At the DFT (r2SCAN) level, ZrTaV4 in F-43m shows a calculated Eg of 0.00 eV.

At the optB88-vdW level, a (100) surface slab of Nb-V-Mo compound Nb₈V₂Mo (roughly 8 angstroms thick, using the ordered phase's crystallographic axes, outermost vanadium atoms replaced by tantalum) shows a work function Φ of 4.12 eV.

At the DFT (r2SCAN) level, FeSi-type RuSi in P213 shows a specific heat capacity at room temperature of 0.334 J g⁻¹ K⁻¹.

At the r²SCAN with HSE06 band edges level, O(Cl) in Sr₂(CN₂)Cl₂ in C2/m shows a zero-phonon line energy E_ZPL for capture of an electron by the defect with charge 0 of 4.20 eV, a structural relaxation energy after a defect of charge 0 captures an electron of 1.81 eV, an average phonon energy for electron capture in charge state 0 of 23 meV, a Huang–Rhys factor S (lower bound, electron capture, q = 0) of 78.2 and a luminescence peak if a centre of charge 0 captures an electron radiatively of 2.39 eV.

At the DFT (r2SCAN) level, the Ti-Cu-Zn compound Ti₃Cu₄Zn in P4/mmm shows a Cu magnetic moment of 0.06 Bohr magnetons.

According to hybrid DFT (HSE06), Sc₃AsO₇ in C222₁ has a calculated smallest direct gap of 5.28 eV and a calculated band gap in the presence of spin-orbit coupling of 5.07 eV.

At the r²SCAN+rVV10 level, P-62m TaN(11-20) on Pa-3 ZnSe2(100) shows a shortest nearest-neighbour distance across the interface of 2.02 angstrom.

At the r²SCAN+U level, the sodium chromium oxide NaCr₃O₈ in C2/m shows a shortest Cr–O bond length of 1.59 angstrom and a shortest Na–O bond length of 2.42 angstrom.